Ba2Rh2Sn in C2/c, No. 15 was studied in r²SCAN, where its interband ε2 (0.5 eV) equals 26, its interband ε2 (0.75 eV) equals 23, its interband ε2 (1 eV) equals 26, its interband ε2 (1.25 eV) equals 24, its interband ε2 (1.5 eV) equals 23 and its interband ε2 (2 eV) equals 18.
Within r²SCAN, CaMgAuIn in Amm2, No. 38 is found to have a states at Fermi level with spin-orbit coupling of 0.39 per eV per atom.
Sc2Sb on SiGe(001) was studied in r²SCAN, where its interface energy equals 0.04 J/m².
Within r²SCAN, Ni12Al3Si in P4/mmm, No. 123 is found to have a nearest neighbours (Ni–Ni) of 2.44 Å, a nearest neighbours (Ni–Si) of 2.44 Å and a nearest neighbours (Ni–Al) of 2.48 Å.
NaCl-type calcium selenide (at 300 K) was studied in r2SCAN+rVV10, where its median free path (heat carriers) equals 38 nm, its median speed (heat carriers) equals 2.7 km/s and its median lifetime (heat carriers) equals 14 ps.
CaLu2O4 in Pnma, No. 62 was studied in r²SCAN, where its electronic permittivity by r2SCAN equals 4.00.
A neutral O vacancy defect in copper ultraphosphate in P-1, No. 2 (site 2i at 0.04 0.72 0.95, O-rich) was studied in r²SCAN, where its unrelaxed formation energy equals 3.82 eV and its change of net moment equals 0.0 μB.
Within r2SCAN+rVV10, Ag(001) in contact with rutile-structured RuO2(100) is found to have a work of separation of 1.19 J/m², a work of adhesion (at most twice the metal's surface energy) of 1.19 J/m², a contact angle of 94 degrees and a spacing of 1.82 Å.
Ca2SnS4 in Ama2 was studied in HSE06, where its theoretical least direct gap equals 3.67 eV, its theoretical band gap with spin-orbit coupling equals 3.56 eV and its theoretical least direct gap with spin-orbit coupling equals 3.65 eV. In experiments on Ca2SnS4 (orthorhombic), the band gap is 2.32 eV.
Within r²SCAN, the (001) surface of Cs2Mg3SnP4 in Ibam is found to have a surface ionization energy of 2.3 eV.
Y4MgRuZn2 in R-3m, No. 166 was studied in r²SCAN, where its mean Bader basin volume (Y) equals 17.8 Å³, its mean Bader basin volume (Mg) equals 16.6 Å³, its mean Bader basin volume (Ru) equals 32.7 Å³ and its mean Bader basin volume (Zn) equals 31.1 Å³.
Within r2SCAN+rVV10, Sb0.4Se0.3As0.21Si0.09 glass (remark: a learned potential made the glass; its conductivities tend to be high) is found to have a Cahill-Pohl minimum thermal conductivity at 300 K of 0.31 W/(m K), a Cahill-Pohl minimum thermal conductivity at high temperature of 0.31 W/(m K), a longitudinal speed of sound of 2.53 km/s and a transverse speed of sound of 1.41 km/s.
Within r²SCAN, TlAgHfS3 in P2_1/m, No. 11 is found to have a nearest neighbours (Ag–S) of 2.48 Å, a nearest neighbours (Hf–S) of 2.51 Å and a nearest neighbours (Tl–S) of 3.20 Å.
CuHg3O4 in P-4, No. 81 was studied in r2SCAN+U, where its density equals 10.35 g/cm³ and its energy above competing phases equals 71 meV/atom.
ordered In0.6Ga0.2Al0.2P in Cm, No. 8 (at 6 GPa) was studied in r²SCAN (remark: without LO-TO splitting), where its highest zone-center phonon frequency equals 465 cm⁻¹.
SrMgBi2 in I4/mmm, No. 139 was studied in r2SCAN+rVV10, where its electrons per atom (filled shells, Bi 6s) equals 1.8, its band centre from the Fermi level (filled shells, Bi 6s) equals -10.81 eV, its electrons per atom (filled shells, Bi 6p) equals 4.3 and its band centre from the Fermi level (filled shells, Bi 6p) equals -2.29 eV.
A neutral In vacancy defect in Zr5AgIn2 in I4/mcm, No. 140 was studied in r²SCAN, where its change of the net moment by a vacancy equals -2.65 μB.
Within N12, Mg2LaTaO6 in R-3, No. 148 (+1% uniaxial strain along [11-20]) is found to have an energy relative to the unstrained cell of 0.768 meV/atom and a uniaxial stress, positive in tension of 2.211 GPa.
Within r²SCAN, Ac2(CN2)S2 in C2/m, No. 12 (at 300 K) is found to have a cubic forces at classical thermal displacements percent of harmonic of 16, a four phonon percent of heat carrying phonons scattering of 6 and a tunnelling percent of conductivity of 2.
Within PBEsol, ReRhCoSi in F-43m, No. 216 (remark: without LO-TO splitting) is found to have a highest zone-center phonon frequency of 225 cm⁻¹.
Within r²SCAN, Ta2NbWCo8 in P3m1, No. 156 is found to have a density of states within about 0.4 eV of the Fermi level of 1.138 states/eV per atom, a spin polarisation near the Fermi level of -22.50 % and a largest spin moment on one atom of 1.803 μB.
Within r2SCAN+U, VSb(PO4)2 in P2_1/m, No. 11 is found to have a gap slope with pressure of -18.5 meV/GPa, a theoretical gap slope with log volume of 0.94 eV, a theoretical least direct gap slope with log volume of 0.27 eV, a log moment slope with log volume of 0.04 and a hydrostatic bulk modulus of 50.6 GPa.
Within r2SCAN + spin-orbit coupling, BaTi3Nb4O17 in Cmcm, No. 63 is found to have a valence spin splitting of 0.00 meV, a valence spin splitting coefficient α of 0.00 eV Å, a conduction spin splitting of 0.00 meV and a conduction spin splitting coefficient α of 0.00 eV Å.
chromium(III) fluoride in Pm-3m, No. 221 was studied in r2SCAN+U, where its Neel temperature equals 163 K, its mean field temperature equals 227 K, its Curie Weiss temperature equals -237 K, its magnon bandwidth equals 39 meV and its fastest magnon speed equals 13 km/s. Experimentally, CrF3 (VF3 type, R-3c) has a Néel temperature of 69.8 K (canted antiferromagnet). Experimentally, CrF3 (rhombohedral, R-3c) has a Curie-Weiss temperature of -125 K.